Simulation summary

[r²SCAN] P5Sc in P2_1/m, monoclinic: atomisation energy per atom = 4.03 eV/atom, crystal density = 2.95 g/cm³
[r2SCAN+rVV10] Cs3RbF in P21/c: atomisation energy per atom = 1.94 eV/atom, crystal density = 2.03 g/cm³
[r²SCAN] BaCa8Sr3 in Cm, monoclinic: atomisation energy per atom = 1.98 eV/atom, crystal density = 2.08 g/cm³
[r²SCAN] AgCa5 in C2/m, monoclinic: atomisation energy per atom = 2.28 eV/atom, crystal density = 2.30 g/cm³